Computed values

Task: estimate the optPBE-vdW result for CoPt2Cu [P4/mmm] (remark: other calculations of this phase find no net moment).
Answer: total magnetic moment 2.53 μB per formula unit

Q: What does DFT (PBE) give for L10 NiFe [P4/mmm]?
A: The total magnetic moment is 3.37 μB per formula unit.

Task: estimate the DFT (r2SCAN) result for Zr3NbN [Pm-3m].
Answer: magnetic moment per formula unit 0.00 μB

Q: What does r²SCAN+rVV10 give for YBiIrO5 [P21/c]?
A: The total magnetic moment is 0.00 μB/formula unit.